[DFT-HSE06] MoGa2SbO8 (space group Cmmm) (remark: not the ground state): total magnetic moment = 1.00 μB per formula unit